We ran DFT (PBEsol) on Ag2Al3 (C2/m) and found that its unit cell volume (10 atoms) is 161.9 Å³. When AgCu₃O₂ (R3̄m, rhombohedral) is calculated with DFT (PBE), the volume of the conventional unit cell (hexagonal axes) is 266.0 Å³, the number of atoms in the cell is 18 and the volume per atom is 14.78 Å³. When CdSc₂Zr₂ (I4/mmm, tetragonal) is calculated with DFT (r2SCAN), the volume of the unit cell (Z = 2) is 228.8 Å³ and the volume per atom is 22.88 Å³. We ran r2SCAN+rVV10 on LaYBr6 (C2/m) and found that its unit cell volume (16 atoms) is 565.0 Å³. When Ga₂Mg₃Rh₃ (Immm, orthorhombic) is calculated with DFT (r2SCAN), the unit cell volume is 240.0 Å³ and the number of atoms in the cell is 16. We ran DFT (r2SCAN) on AuPd₃Sn₂ (P3̄m1, trigonal) and found that its unit cell volume is 104.0 Å³, its number of atoms in the cell is 6 and its volume per atom is 17.33 Å³. When AgCsO (Cmcm, orthorhombic) is calculated with DFT (PBE), the unit-cell volume (12 atoms) is 382.4 Å³. When Lu3CuO5 (P63/mcm) is calculated with DFT (r2SCAN), the volume of the unit cell is 206.1 Å³ and the number of atoms in the cell is 18.